tetragonal Al2HfNi9 (No. 123) by r²SCAN → real part of the relative permittivity at 633 nm -9.5, absorptive part ε2 of the complex permittivity for 633 nm light 31
monoclinic MnS6Ta2 (No. 12) by r2SCAN+rVV10 shifted to the HSE06 gap → static refractive index n(0) 4.07, ε∞ 16.6, RI at 589 nm 3.33, Δn (long-wavelength limit) 1.973, optical anisotropy Δn (589 nm) 0.544, direct absorption edge (α = 1 μm⁻¹) 0.62 eV
monoclinic Na3Nd2PrTe6 (No. 12) by HSE06 (remark: 4f levels left out) → theoretical Eg^dir 2.26 eV, theoretical fundamental gap including spin–orbit effects 1.42 eV, theoretical spin-orbit-corrected direct band-gap energy 2.13 eV
orthorhombic Cd2In2S8Zn3 (No. 22) by PBEsol (remark: doubtful) → static relative permittivity 10.2
tetragonal CsNa2Se4V (No. 121) by r2SCAN+rVV10 → Vzz(Se) 4.93 ×10²¹ V/m², ηQ(Se) 0.01
Bi(01-12)/phosphorene monolayer by r2SCAN+rVV10 with HSE06 band edges (remark: this method failed a lab check: a barrier's change between two contacts, against spectra) → Schottky barrier Φn 0.448 eV, Schottky barrier Φp 1.069 eV
K2TiF6 (P63mc) by r²SCAN → highest linear electro-optical (Pockels) coefficient 0.62 pm/V, maximum electro-optic figure of merit n³r 2.04 pm/V, maximum electro-optic figure of merit n³r/ε (ε along the field) 0.29 pm/V
triclinic Al2MgO6V (No. 1) by r2SCAN+U → barrier height for polarisation switching, upper bound 242 meV atom⁻¹